| compound | space group | theory | unit cell volume (24 atoms) [Å³] | volume per atom [Å³] |
|---|---|---|---|---|
| HfPbO4 | I41md | PET-MAD-S 1.6 (machine-learned potential) | 318.3 | 13.26 |